{"formula": "MgInGaSe4", "sg": "I-4", "xc": "r2SCAN+rVV10 and r2SCAN", "remark": "signs depend on the cell's orientation", "piezoelectric strain tensor component d14 [pC/N]": 5.6, "piezoelectric strain tensor component d15 [pC/N]": 0.7, "piezoelectric strain tensor component d31 [pC/N]": -2.1, "piezoelectric strain tensor component d36 [pC/N]": 8.4}
{"formula": "NaAu(IO3)4", "sg": "P1", "case": "Na monovacancy", "xc": "hybrid DFT (HSE06)", "(+/0) level relative to the valence band maximum [eV]": 0.51, "donor ionization energy (+/0) [eV]": 3.09, "acceptor ionization energy (0/−) [eV]": 0.67, "(0/−) level's depth below the conduction band minimum [eV]": 2.92}